Calculated properties

According to r²SCAN+rVV10, PuNBr in P4/nmm has a Br 4p orbital occupancy per atom of 5.2 and a centre of gravity of the occupied Br 4p states with respect to the top of the valence band of -3.62 eV.
According to r²SCAN, TiCrAgS₄ in P1 has an Ag 4d orbital occupancy per atom of 9.8, a centre of gravity of the occupied Ag 4d states with respect to the top of the valence band of -3.29 eV, a Cr 3d orbital occupancy per atom of 4.7, a centre of gravity of the occupied Cr 3d states with respect to the top of the valence band of -2.22 eV, a Ti 3d orbital occupancy per atom of 2.6 and a centre of gravity of the occupied Ti 3d states with respect to the top of the valence band of -3.09 eV.